Simulation summary

## ZrTi3S8 (#166)
PET-OMat-S (machine-learned potential) results
conventional cell volume (hexagonal axes): 748.5 Å³
number of formula units Z: 3

## NaKTe (#216)
r2SCAN meta-GGA results
conventional cell volume: 471.8 Å³
number of formula units Z: 4
volume per atom: 39.31 Å³

## HfTiMn4 (F-43m)
mBEEF results
remark: doubtful
conventional cell volume: 316.3 Å³
number of formula units Z: 4

## Pb3HfSiS7 (#173)
r2SCAN+rVV10 results
conventional cell volume: 583.4 Å³
number of atoms in the cell: 24